{"formula": "Hf4Sb2AsP", "sg": "P-3m1", "xc": "r²SCAN", "remark": "metallic, and in good metals electrons carry most of the heat", "ratio of bulk modulus to shear modulus": 1.81, "speed of sound (longitudinal) [km/s]": 4.55, "transverse wave speed cT [km/s]": 2.56, "average speed of sound [km/s]": 2.85, "Debye temperature [K]": 307, "minimum lattice thermal conductivity [W m-1 K-1]": 0.71}
{"formula": "F13Na5Ti2", "sg": "C2/m", "xc": "r²SCAN", "electron effective mass along b [m₀]": 11, "conduction-band effective mass normal to the (001) plane [m₀]": 11, "electron effective mass along a [m₀]": 37}
{"formula": "interface of In0.625Al0.375As0.5Sb0.5 with GaSb on a (110) GaSb substrate", "xc": "HSE06 + SOC", "CBM of GaSb relative to In0.625Al0.375As0.5Sb0.5 [eV]": 0.201, "VBM of In0.625Al0.375As0.5Sb0.5 relative to GaSb [eV]": -0.397, "computed energy gap of In0.625Al0.375As0.5Sb0.5 [eV]": 0.789, "computed energy gap of GaSb [eV]": 0.593}
{"formula": "a-ZrO2", "case": "molybdenum replacing zirconium", "xc": "HSE", "remark": "this method failed its lab check; a learned potential made the glass", "CTL standard deviation across sites, (+2/+1), relative to E_VBM [eV]": 0.14, "CTL standard deviation across sites, (+1/0), relative to E_VBM [eV]": 0.21, "CTL standard deviation across sites, (0/-1), relative to E_VBM [eV]": 0.32}
{"formula": "Ba2HgS3", "sg": "Pnma", "case": "(001)-oriented surface, terminated by Ba over S, from the bulk band edges", "xc": "HSE", "surface EA [eV]": 2.39}
{"formula": "CaRh2", "sg": "P63/mmc", "xc": "r²SCAN", "minimum Rh–Rh interatomic distance [angstrom]": 2.60, "shortest Ca–Rh bond length [angstrom]": 3.08}
{"formula": "PbTe3", "sg": "I4/mmm", "xc": "r2SCAN+rVV10", "shortest Pb–Te bond length [angstrom]": 3.19}
{"formula": "Br2Cu2O5Te2", "sg": "P-4", "xc": "r²SCAN", "m*_DOS (electrons) [m₀]": 11, "effective density of states at the conduction band edge at 300 K [cm^-3]": 9.1e+20, "ΔE to next CB (same spin) [eV]": 0.00, "effective mass of holes [m₀]": 3.4, "hole DOS mass mdh [m₀]": 3.2, "effective density of states for holes at T = 300 K [cm^-3]": 1.5e+20}
{"formula": "Li2STe", "sg": "Cm", "xc": "rev-vdW-DF2", "volume per atom [A^3/atom]": 22.9}
{"formula": "low quartz (O2Si)", "case": "aluminum replacing silicon next to a hydrogen interstitial defect", "xc": "HSE", "remark": "Al_Si–H_i(-2) is lower with its parts further apart", "binding energy for Al_{Si}^{-} + H_{i}^{-} → (Al_{Si}-H_{i})^{2-} (energy released on pairing) [eV]": -1.08}
{"formula": "Be2S3SeZn2", "sg": "P3m1", "xc": "PET-MAD-S 1.6 (machine-learned potential)", "bulk modulus [GPa]": 78}
{"formula": "AlGa3O6", "sg": "R-3", "case": "nitrogen replacing oxygen, site 18f at 0.0 0.3 0.38", "xc": "HSE", "remark": "further charges may be stable", "(3+/+) defect level above the top of the valence band [eV]": 1.32, "(3+/+) defect level below the bottom of the conduction band [eV]": 3.97, "(+/0) defect level above the top of the valence band [eV]": 1.63, "(+/0) defect level below the bottom of the conduction band [eV]": 3.65, "(0/-) defect level above the top of the valence band [eV]": 2.26, "(0/-) defect level below the bottom of the conduction band [eV]": 3.03}
{"formula": "Ca2InPt4Si3", "sg": "P-4m2", "xc": "r²SCAN", "shear elastic modulus [GPa]": 30.7, "elastic modulus [GPa]": 85.3, "Poisson's ratio ν": 0.39, "density [g/cm3]": 9.53, "inverse volume compressibility [GPa]": 125, "universal elastic anisotropy (AU)": 1.5}
{"formula": "Ag2AuInLa4", "sg": "R-3m", "xc": "r²SCAN", "shortest La–Au bond length [angstrom]": 3.14, "shortest La–Ag bond length [angstrom]": 3.21, "shortest La–In bond length [angstrom]": 3.39}
{"formula": "Ba2Cd2O2TeSe", "sg": "P3m1", "xc": "r2SCAN+rVV10", "rms displacement of Ba along c at 298 K [angstrom]": 0.119, "√⟨u_⊥c²⟩ of Ba at 298 K [angstrom]": 0.100, "rms displacement of Cd along c at 298 K [angstrom]": 0.115, "√⟨u_⊥c²⟩ of Cd at 298 K [angstrom]": 0.127, "rms displacement of O along c at 298 K [angstrom]": 0.114, "√⟨u_⊥c²⟩ of O at 298 K [angstrom]": 0.115}
{"formula": "Rb2KFeF6", "sg": "Fm-3m", "case": "(110) surface, ending in 2 F over Rb2KFeF2, from the bulk band edges", "xc": "HSE", "surface EA [eV]": 2.85}
{"formula": "Cl6CrCuNa", "sg": "C2", "xc": "r2SCAN+U", "E_above_hull [meV per atom]": 27, "density [g/cm3]": 2.87}
{"formula": "CsTlCrCl6", "sg": "P312", "xc": "r2SCAN+U+rVV10", "modulus of the Tl atomic spin moment with SO coupling [μB]": 0.26, "modulus of the Cr atomic spin moment with SO coupling [μB]": 2.68, "total spin moment (SOC included) [μB per formula unit]": 2.00}
{"formula": "AcBr2H", "sg": "P63/mmc", "xc": "r2SCAN+rVV10 shifted to the HSE06 gap", "static index of refraction (electronic only)": 1.96, "optical dielectric constant": 3.85, "index of refraction at 589 nm": 2.01, "zero-frequency electronic birefringence Δn(0)": 0.072, "Δn at 589 nm": 0.081, "Abbe value": 30}
{"formula": "RhPdPt2", "sg": "R-3m", "xc": "r²SCAN", "electric field gradient Vzz at Rh [×10²¹ V/m²]": 0.86, "electric field gradient asymmetry η at the rhodium nucleus": 0.00, "electric field gradient asymmetry η at the palladium nucleus": 0.00}
{"formula": "Pm-3m LaPb3(110) on Fddd Sc2Se3(001)", "xc": "r2SCAN+rVV10", "shortest distance across the interface [angstrom]": 2.99, "interface dipole (ID) [eV]": -1.14}
{"formula": "H2O2Sr", "sg": "Pnma", "xc": "r2SCAN+rVV10", "bulk modulus [GPa]": 48}
{"formula": "NiGa2S4", "sg": "C2", "xc": "r²SCAN", "electric field gradient Vzz at Ni [×10²¹ V/m²]": 6.69, "electric field gradient asymmetry η at the nickel nucleus": 0.69, "Ni quadrupolar coupling constant CQ (absolute value) [MHz]": 26.2, "position of the highest-frequency peak in the nickel NQR spectrum [MHz]": 14.1, "electric field gradient Vzz at Ga [×10²¹ V/m²]": -0.60, "electric field gradient asymmetry η at the gallium nucleus": 0.84}
{"formula": "Cl2FPm", "sg": "R3m", "xc": "r2SCAN+rVV10", "m*_DOS (electrons) [m₀]": 1.2, "effective density of states at the conduction band edge at 300 K [cm^-3]": 3.2e+19, "energy separation to the next conduction band [eV]": 1.05, "effective mass of holes [m₀]": 1.3, "hole DOS mass mdh [m₀]": 1.7, "effective density of states for holes at T = 300 K [cm^-3]": 5.8e+19}
{"formula": "wurtzstannite CdCu2GeS4", "case": "indium replacing cadmium", "xc": "r2SCAN with HSE06 band edges", "(+/0) defect level above the top of the valence band [eV]": 1.57, "(+/0) defect level below the bottom of the conduction band [eV]": 0.10}
{"formula": "C20H14O2", "sg": "P-1", "xc": "r2SCAN+rVV10", "me* at 8° from [111] [m₀]": 1.2, "me* at 20° from [10−1] [m₀]": 2.7, "electron effective mass at 23° from the normal to the ac plane [m₀]": 5.3}
{"formula": "Br5LaPu", "sg": "P21/m", "xc": "r2SCAN+rVV10", "E_VBM − E_VBM(opposite spin) [eV]": 3.01, "E_CBM(opposite spin) − E_CBM [eV]": 0.42}
{"formula": "Mg3MnO2(BO3)2", "sg": "C2/m", "case": "at 600 K", "xc": "r2SCAN+U", "intragrain lattice thermal conductivity along a for a grain size of 100 nm [W m-1 K-1]": 4.2, "κL along b in a single 100 nm grain [W m-1 K-1]": 12, "c-axis lattice thermal conductivity of a single 100 nm grain [W m-1 K-1]": 7.8}
{"formula": "O2V(M1)", "xc": "r2SCAN+U, with PBEsol+U's ε∞", "highest Γ-point phonon frequency including LO–TO splitting [1/cm]": 820, "highest principal index of refraction": 3.35}
{"formula": "IrO9V3", "sg": "C2/c", "case": "hydrogen interstitial defect", "xc": "r2SCAN with HSE06 band edges", "unpaired electron number in the q = +1 state": 0.00, "unpaired electron number in the q = 0 state": 1}
{"formula": "trigonal HfS2(0001)/orthorhombic SrSi6N8(110) junction", "xc": "r2SCAN+rVV10", "shortest distance across the interface [angstrom]": 2.11}
{"formula": "SrCaBiSbO6", "sg": "P222", "xc": "r²SCAN", "electron effective mass along a [m₀]": 0.50, "electron effective mass along b [m₀]": 0.51, "effective mass of electrons along the crystallographic c axis [m₀]": 0.63}